Computed values

At the r2SCAN meta-GGA level, hexagonal Hf₃IrCu₂Al₃ in P6̄2m shows a Hf-site Vzz of -12.7 ×10²¹ V/m², a magnitude of the Hf quadrupole coupling constant of 1037 MHz, a highest-frequency Hf NQR line of 222 MHz, a Cu-site Vzz of -3.15 ×10²¹ V/m² and a (Vxx − Vyy)/Vzz at the Cu site of 0.00. According to r2SCAN meta-GGA, cubic Ba₂SrMoO₆ in Fm3̄m has a Ba-site Vzz of 0.00 ×10²¹ V/m², a Sr-site Vzz of 0.00 ×10²¹ V/m², a Mo-site Vzz of 0.00 ×10²¹ V/m², an O-site Vzz of -1.29 ×10²¹ V/m², a (Vxx − Vyy)/Vzz at the O site of 0.00 and a magnitude of the O quadrupole coupling constant of 0.798 MHz. At the r2SCAN meta-GGA level, trigonal Li₂ZrP₂ in P3̄m1 shows a Li-site Vzz of 0.00 ×10²¹ V/m², a Zr-site Vzz of -2.24 ×10²¹ V/m², a (Vxx − Vyy)/Vzz at the Zr site of 0.00, a magnitude of the Zr quadrupole coupling constant of 9.54 MHz, a highest-frequency Zr NQR line of 2.86 MHz and a P-site Vzz of -0.16 ×10²¹ V/m². According to r2SCAN+rVV10, Ni2RhSe6 in C2/m has a Ni-site Vzz of 1.06 ×10²¹ V/m², a (Vxx − Vyy)/Vzz at the Ni site of 0.27, a magnitude of the Ni quadrupole coupling constant of 4.17 MHz, a highest-frequency Ni NQR line of 2.11 MHz, a Rh-site Vzz of 3.82 ×10²¹ V/m² and a (Vxx − Vyy)/Vzz at the Rh site of 0.16. According to r2SCAN meta-GGA, hexagonal Ca₅P₃H in P6₃/mcm has a P-site Vzz of 1.67 ×10²¹ V/m², a (Vxx − Vyy)/Vzz at the P site of 0.94, a H-site Vzz of 0.06 ×10²¹ V/m², a (Vxx − Vyy)/Vzz at the H site of 0.00, a magnitude of the H quadrupole coupling constant of 0.0041 MHz and a highest-frequency H NQR line of 0.0031 MHz. At the r2SCAN+rVV10 level, rhombohedral magnesium telluride (MgTe) in R3̄m shows a Mg-site Vzz of 0.44 ×10²¹ V/m², a (Vxx − Vyy)/Vzz at the Mg site of 0.00, a magnitude of the Mg quadrupole coupling constant of 2.13 MHz, a highest-frequency Mg NQR line of 0.640 MHz, a Te-site Vzz of -2.15 ×10²¹ V/m² and a (Vxx − Vyy)/Vzz at the Te site of 0.00. According to r2SCAN meta-GGA, Sc6CN2 in C2/m has a C-site Vzz of 0.78 ×10²¹ V/m², a (Vxx − Vyy)/Vzz at the C site of 0.34, a N-site Vzz of 0.78 ×10²¹ V/m², a (Vxx − Vyy)/Vzz at the N site of 0.49, a magnitude of the N quadrupole coupling constant of 0.387 MHz and a highest-frequency N NQR line of 0.337 MHz. At the r2SCAN meta-GGA level, tetragonal Pt₆SnSb in P4/mmm shows a Sn-site Vzz of -0.92 ×10²¹ V/m², a (Vxx − Vyy)/Vzz at the Sn site of 0.00, a Sb-site Vzz of 2.13 ×10²¹ V/m², a (Vxx − Vyy)/Vzz at the Sb site of 0.00, a magnitude of the Sb quadrupole coupling constant of 28.0 MHz and a highest-frequency Sb NQR line of 8.39 MHz. At the r2SCAN meta-GGA level, cubic Y₄MgCo in F4̄3m shows a Mg-site Vzz of -0.32 ×10²¹ V/m², a (Vxx − Vyy)/Vzz at the Mg site of 0.04, a magnitude of the Mg quadrupole coupling constant of 1.52 MHz, a highest-frequency Mg NQR line of 0.455 MHz, a Co-site Vzz of 5.37 ×10²¹ V/m² and a (Vxx − Vyy)/Vzz at the Co site of 0.13. According to r2SCAN meta-GGA, Ti6IrAu in Pm-3 has a Ti-site Vzz of 4.77 ×10²¹ V/m², a (Vxx − Vyy)/Vzz at the Ti site of 0.56, a magnitude of the Ti quadrupole coupling constant of 28.5 MHz and a highest-frequency Ti NQR line of 5.91 MHz. At the r2SCAN+rVV10 level, triclinic C₁₆H₂₂CuN₄O₁₀ in P1̄ shows a Cu-site Vzz of -11.0 ×10²¹ V/m², a (Vxx − Vyy)/Vzz at the Cu site of 0.20, a magnitude of the Cu quadrupole coupling constant of 58.7 MHz and a highest-frequency Cu NQR line of 29.5 MHz. At the r2SCAN meta-GGA level, rhombohedral CuV₃(PO₄)₆ in R3 shows a Cu-site Vzz of -0.22 ×10²¹ V/m², a (Vxx − Vyy)/Vzz at the Cu site of 0.00, a magnitude of the Cu quadrupole coupling constant of 1.18 MHz and a highest-frequency Cu NQR line of 0.589 MHz. According to r2SCAN+U, CaCdCoF6 in P-31c has a Ca-site Vzz of 2.83 ×10²¹ V/m², a (Vxx − Vyy)/Vzz at the Ca site of 0.00, a magnitude of the Ca quadrupole coupling constant of 2.80 MHz, a highest-frequency Ca NQR line of 0.599 MHz, a Cd-site Vzz of 2.84 ×10²¹ V/m² and a (Vxx − Vyy)/Vzz at the Cd site of 0.00. At the r2SCAN meta-GGA level, tetragonal Ba₂SrIn in P4/mmm shows a Ba-site Vzz of 2.10 ×10²¹ V/m², a (Vxx − Vyy)/Vzz at the Ba site of 0.00, a magnitude of the Ba quadrupole coupling constant of 12.0 MHz, a highest-frequency Ba NQR line of 6.00 MHz, a Sr-site Vzz of 2.03 ×10²¹ V/m² and a (Vxx − Vyy)/Vzz at the Sr site of 0.00. According to r2SCAN meta-GGA, trigonal AcGaRuO₆ in P3̄1c has a Ru-site Vzz of -12.7 ×10²¹ V/m², a (Vxx − Vyy)/Vzz at the Ru site of 0.14, a magnitude of the Ru quadrupole coupling constant of 141 MHz, a highest-frequency Ru NQR line of 42.2 MHz, an O-site Vzz of 6.56 ×10²¹ V/m² and a (Vxx − Vyy)/Vzz at the O site of 0.30. According to r2SCAN meta-GGA, orthorhombic LaAl₄ in Imma has a La-site Vzz of 0.79 ×10²¹ V/m², a (Vxx − Vyy)/Vzz at the La site of 0.85, a magnitude of the La quadrupole coupling constant of 3.94 MHz and a highest-frequency La NQR line of 0.778 MHz.